| compound | symmetry | functional | phonon frequency ω of the mode with the highest Raman intensity [cm-1] | percentage of the total Raman spectral area in the strongest line | scattering efficiency of the strongest Raman line [×10⁻⁹ per cm per sr] | total Raman scattering efficiency [×10⁻⁹ per cm per sr] | average ion-clamped dielectric constant |
|---|---|---|---|---|---|---|---|
| hexagonal SnAuLa3S7 | P6_3 | DFT (r2SCAN) | 340 | 39 | 2100 | 5400 | 7.06 |